Ca4Mn4P4CN3 (I4mm, tetragonal) by HSE (remark: another spin order may be lower) => net magnetic moment 8.64 μB/formula unit
Mn2WO7 (Cc, monoclinic) by r2SCAN+U+rVV10 => total spin moment per formula unit 0.00 μB
FeRhSi2 (P4/mmm, tetragonal) by HSE (remark: another spin order may be lower) => magnetic moment per formula unit 1.48 μB
FeB (Pnma, orthorhombic) by WC => net magnetic moment 1.11 μB/formula unit
TbMgAg (P-62m) by r²SCAN (remark: 4f moments left out) => net magnetic moment 0.00 μB per formula unit
La7PdTa7MoO32 (P1) by r²SCAN => net magnetic moment 0.00 μB per formula unit
MoFe2B4 (Immm, orthorhombic) by LAK (remark: doubtful: the run may have ended in a false, metastable or unconverged electronic or spin state; other calculations of this phase find no net moment) => magnetic moment 3.41 μB per formula unit
Ba2Pd2Pb (P4/mbm, tetragonal) by r²SCAN => total magnetic moment 0.00 μB per formula unit
tetragonal spinel CuMn2O4 by r²SCAN => total spin moment 0.00 μB/formula unit
Sr2EuSbO6 (P2_1/c, monoclinic) by r²SCAN => magnetic moment 6.0 μB per formula unit
YPO4 (I41/a) by r²SCAN => magnetic moment 0.00 μB/formula unit
PdFe (Pm-3m) by GGA-PBE (remark: not the ground state) => total spin moment per formula unit 3.40 μB
Na2SiS3 (Cmc21) by r²SCAN => total spin moment 0.00 μB/formula unit
La3Ga3Mo2O12 (P1, triclinic) by r²SCAN => total magnetization 4.0 μB per formula unit
MnPdNiGa (I-4m2, tetragonal) by TASK (remark: another spin order may be lower) => total spin moment per formula unit 4.43 μB
ScPt3B (Cmm2) by r²SCAN => total magnetic moment 0.00 μB per formula unit